Computed values

A Li substitutional on Cd in stannite Ag2CdSnS4 (in the growth regime where the defect forms most readily) was studied in r2SCAN+rVV10 with HSE06 band edges, where its formation energy with Fermi level in mid gap equals 0.34 eV.